Calculated properties

r2SCAN meta-GGA gives Hf2ZrS (space group Cmcm) a volume of the conventional unit cell (16 atoms) of 304.0 Å³.
r2SCAN meta-GGA gives monoclinic VCdTlO4 (space group Cc) a unit cell volume (28 atoms) of 503.7 Å³.